Computed values

formula  symmetry  system  lab value  theory  result
La4Bi3Te  P2/c  -1% biaxial strain in the (100) plane  -  r²SCAN  longest Bi bond length in the first coordination shell 3.306 Å; lattice strain perpendicular to the (100) planes 1.020 %
V2PdPt3  Cmmm  -  -  r²SCAN  mean Bader atomic volume of vanadium 9.7 Å³; mean Bader atomic volume of palladium 14.8 Å³; mean Bader atomic volume of platinum 17.9 Å³
Mn6(PO4)4·H2O  Cc  -  -  r2SCAN+U  hole effective mass along b 5.6 m0; hole effective mass at 5° from the normal to the bc plane 15 m0
La6MnGe2S14  P3  neutral Mn vacancy, Mn-rich  -  r²SCAN  ΔEf 2.97 eV
LaPdSb2  P4/nmm  -  -  r²SCAN  electron–phonon coupling constant λ 1.58; proportion of the total e-ph coupling strength λ carried by the three lowest-lying branches 63 %; Tc 6.8 K; superconducting critical temperature Tc (anisotropic calculation) 7.1 K; Tc (McMillan) 6.4 K; superconducting transition temperature from the Allen–Dynes formula 7.3 K
SnP2S6  R3  -  -  r²SCAN  B0 17 GPa
CuTcO4Br  C2/m  -  -  r2SCAN+U  E_f -1.15 eV per atom
Sc3BiP2  P63/mmc  -  -  r²SCAN  B0 88 GPa
YCoIn5  P4/mmm  -  -  r²SCAN  volume per atom 22.0 Å^3/atom
WMoMn4  F-43m  -  -  r²SCAN  avg. Bader charge (W) -0.08 e; avg. Bader charge (Mo) 0.19 e; avg. Bader charge (Mn) -0.03 e
Ba8Bi5Se  I-4  -  -  r2SCAN+rVV10  plasma frequency 1.31 eV; Fermi velocity vF (rms) 2.04 ×10⁵ m/s; ρλ 64.4 ×10⁻¹⁶ Ω m²; smallest intraband plasma frequency 1.30 eV; largest principal value of ωp 1.34 eV; ρλ product along the best axis 61.8 ×10⁻¹⁶ Ω m²
Li2EuSiO4  P3121  -  -  r²SCAN  electric field gradient Vzz at Li -0.14 ×10²¹ V/m²; ηQ(Li) 0.50; absolute value of eQV_zz/h at the lithium nucleus 0.136 MHz; highest Li NQR frequency 0.071 MHz; electric field gradient Vzz at Eu -13.0 ×10²¹ V/m²; ηQ(Eu) 0.93
BiGeTe3  P-31m  -  -  HSE06 + spin-orbit coupling  intrinsic a-axis conductivity normalised by the relaxation time τ at room temperature 0.091 ×10¹⁸ per Ω m s; intrinsic a-axis conductivity normalised by the relaxation time τ at 600 K 0.66 ×10¹⁸ per Ω m s; intrinsic a-axis conductivity normalised by the relaxation time τ at 900 K 1.8 ×10¹⁸ per Ω m s; σcc/τ at zero doping and T = 300 K 0.040 ×10¹⁸ per Ω m s; σcc/τ at zero doping and T = 600 K 0.25 ×10¹⁸ per Ω m s; σcc/τ at zero doping and T = 900 K 0.75 ×10¹⁸ per Ω m s
Ba3Sr  P2/m  -  -  r²SCAN  net spin moment 0.00 μB/atom
SrMg4  Fmmm  -  -  HSE  calculated energy gap 0.00 eV
HfZrSnS6  R3  at 1 GPa  -  r2SCAN+D3(BJ)  lattice parameter a 6.315 Å; unit-cell parameter c 17.37 Å; crystal density 4.822 g/cc; mean nearest-neighbour distance 2.548 Å; shortest Sn–neighbor distance in the first coordination shell 2.562 Å; longest Sn bond length in the first coordination shell 2.562 Å
Cs2NaScP2  Ibam  -  -  r2SCAN+rVV10  specific heat cv at 298 K 0.356 J g⁻¹ K⁻¹
B4 magnesium selenide  -  +1.5% biaxial strain in the (11-20) plane  unstrained MgSe (zinc blende, F-43m): band gap 4.05 eV (300 K)  HSE  calculated lowest direct bandgap 3.539 eV
Tl3GdI6  C2  -  -  r2SCAN+rVV10  hole effective mass along b 0.50 m0; hole effective mass at 4° from the normal to the bc plane 0.60 m0; effective mass of holes at 4° to the c-axis 1.4 m0
Sc5ZnIn4  P4/mmm  -  -  r²SCAN  mean Bader atomic volume of scandium 13.5 Å³; mean Bader atomic volume of zinc 24.1 Å³; mean Bader atomic volume of indium 31.0 Å³
MgZnSe2  I-42d  electrons  -  HSE06 + spin-orbit coupling  thermopower S with 1e+18 carriers/cm³ at room temperature -272 μV K⁻¹; thermopower S with 1e+19 carriers/cm³ at room temperature -106 μV K⁻¹; thermopower S with 1e+20 carriers/cm³ at room temperature -27 μV K⁻¹
CaCu8Zn4  I4/mmm  -  -  r²SCAN  L* (CIELAB colour) 89; CIELAB red-green coordinate a* 2; CIELAB b* (+ yellow, − blue) 8; CIE 1976 a,b chroma 8
Cs4B2O5  Cm  -  -  r2SCAN shifted to the HSE06 gap  direct absorption edge (α = 1 μm⁻¹) 4.80 eV; calculated excess of the optical onset over the energy gap 0.76 eV; direct absorption edge (α = 10 μm⁻¹) 5.93 eV; coefficient of direct absorption for 589 nm light 0.00 per μm; ideal solar cell efficiency for a 0.5 μm thick absorber with direct absorption only 0.0 %
K5AuP2  P63/mmc  Sr on K's site, site 4f at 1/3 2/3 0.05, in the growth that favours it most  -  r2SCAN+rVV10 with HSE06 band edges  E_form at the VBM (q = +1) -0.40 eV; E_form at the VBM (q = 0) 0.78 eV